Simulation summary

* Y2Sb2O in C2/m: r2SCAN+rVV10 mean interband ε2 from 800 to 2500 nm 6.8
* Cd4Be3Si3O12Se in P-43n, No. 218: DFT-r2SCAN theoretical band gap 3.48 eV
* Ti2NbTa3N6 in R3, No. 146: DFT-PBEsol density of states within about 0.4 eV of the Fermi level 0.392 states/eV per atom, shear modulus (Hill average) 231.0 GPa, Young's modulus (Hill average) 559.8 GPa, elastic constant C11 572.5 GPa, elastic constant C12 168.5 GPa, elastic constant C13 172.6 GPa
* Na2VO(P2O7) in P2_1/c, No. 14: r2SCAN+U hole mass (at 3° from c) 3.1 m_e, hole mass (at 3° from the normal to the bc plane) 45 m_e